Calculated properties

Calculations on Sc2Cu4Zn5 (space group Fmmm) with r²SCAN yield a width of the hyperbolic frequency range of 0.00 eV and an average interband ε₂ between 800 and 2500 nm of 54. Calculations on GaRh$_6$Mo (space group P4/mmm) with r²SCAN yield a width of the hyperbolic frequency range of 0.00 eV and an average interband ε₂ between 800 and 2500 nm of 67. Calculations on CdPdCe (space group P$\bar{6}$2m) with r²SCAN yield an average net Bader charge per Ce atom of 1.41 e, an average net Bader charge per Pd atom of -1.18 e and an average net Bader charge per Cd atom of -0.24 e. In the lab, BiOI (P4/nmm) shows a band gap of 1.76 eV (indirect). With rVV10, we obtain for BiOI (space group C2/m) a calculated energy band gap of 1.02 eV. With r2SCAN+rVV10, we obtain for hexagonal Hf(10$\bar{1}$0)/rhombohedral Ba$_2$BiSbO$_6$(10$\bar{1}$1) (remark: this method failed a lab check: work of separation) a W$_{sep}$ of 3.46 J/m^2. With r²SCAN, we obtain for ZrSc$_2$C$_2$ (space group R$\bar{3}$m) a reflectivity at 450 nm of 38 %, a reflectivity at 550 nm of 34 %, a reflectivity at 633 nm of 36 % and a reflectivity at 650 nm of 37 %. Calculations on GaInZnTeSe$_3$ (space group P1) with r2SCAN and r2SCAN+rVV10 yield an ε$_∞$ of 7.26, an ε$_0$ − ε$_∞$ of 3.17, an optical refractive index of 2.70, a birefringence Δn of 0.047, a R (below E$_g$) of 0.210 and a high-frequency polarizability α$_∞$ of 30.7 Å³ per formula unit. With rev-vdW-DF2, we obtain for GeH$_4$ (space group I$\bar{4}$3m) (remark: doubtful: two programs disagree under rev-vdW-DF2) a m$_e$* of 1.29 mₑ. Calculations on Hf2Pt2InSb (space group I-42d) with r2SCAN shifted to the HSE06 gap yield a static refractive index n(0) of 3.90, an ε$_∞$ of 15.2, a real refractive index (589 nm) of 5.22, a double refraction at long wavelengths of 0.019, a double refraction for 589 nm light of 0.203 and a threshold energy for direct absorption of 1 per micrometer of 1.58 eV. With r2SCAN with spin–orbit coupling, we obtain for p-type transport in ordered In$_{0.25}$Al$_{0.75}$N (space group Cm) a S (300 K, doping 1e+18 cm⁻³) of 638 uV/K, a S (300 K, doping 1e+19 cm⁻³) of 440 uV/K, a S (300 K, doping 1e+20 cm⁻³) of 243 uV/K and a S (300 K, doping 1e+21 cm⁻³) of 69 uV/K. With r²SCAN, we obtain for low-temperature WLa$_2$O$_6$ a single-crystal elastic constant C44 of 40.0 GPa, a single-crystal elastic constant C55 of 51.7 GPa and a single-crystal elastic constant C66 of 44.2 GPa. With r²SCAN, we obtain for Pt$_4$Mg$_2$SrGe$_4$ (space group I$\bar{4}$2m) a density of states at the Fermi energy including spin-orbit interaction of 0.31 per eV per atom. Calculations on Nb3AlB8 (space group P6/mmm) with r²SCAN yield a real permittivity ε′ at 633 nm of -4.0 and an imaginary permittivity ε″ at 633 nm of 20. With r²SCAN, we obtain for RhAuIn2 (space group P4/mmm) an interband contribution to ε$_2$ at 3 eV of 8.9 and an interband contribution to ε$_2$ at 5 eV of 9.1. Calculations on the (1 1 0) CrNaRb$_2$F$_6$ surface (space group Fm$\bar{3}$m) (5.9 Å film) with r²SCAN yield a max. atomic spin moment m$_s$ of 2.501 μB. Calculations on hexagonal close-packed Ni with WC (remark: doubtful) yield a mean Fermi speed of 1.977 10⁵ m/s. Calculations on inverse spinel Al$_2$NiO$_4$ (space group P4$_1$22) with r2SCAN+U yield an average net Bader charge per Ni atom of 1.31 e, an average net Bader charge per Al atom of 2.58 e and an average net Bader charge per O atom of -1.62 e. Calculations on ordered Ba$_{1.5}$Sr$_{0.5}$GeO$_3$ (space group P$\bar{3}$m1) (+1% biaxial strain in the (10-10) plane) with rev-vdW-DF2 (remark: doubtful) yield a m$_e$* of 0.74 mₑ. With PET-OMat-S (machine-learned potential), we obtain for ordered NaMg$_{0.5}$Zn$_{0.5}$As (space group P$\bar{4}$m2) an enthalpy of formation of -0.41 eV per atom. With r2SCAN+D3(BJ), we obtain for a two-dimensional crystal of ordered WSSe$_{0.5}$Te$_{0.5}$ (space group Cm) (2 layers) a cleavage energy E$_{cl}$ of 0.51 J/m^2. With HSE06, we obtain for C$_{10}$H$_4$Br$_2$N$_4$S$_4$ (space group P2$_1$/c) a calculated energy band gap of 1.92 eV. Calculations on Pt$_3$Se$_4$ (space group R$\bar{3}$m) with vdW-DF3-opt1 yield an electronic density of states near the Fermi level (within about 0.4 eV) of 0.346 states/eV per atom. With HSE06, we obtain for AgZnF3 (space group Pm-3m) a calculated minimum direct band gap of 4.57 eV and a bandgap calculated with spin–orbit coupling (SOC) of 3.81 eV. Calculations on Rb5CuAs2 (space group P63/mmc) with r2SCAN+rVV10 yield an average net Bader charge per Rb atom of 0.70 e, an average net Bader charge per Cu atom of -0.28 e and an average net Bader charge per As atom of -1.60 e.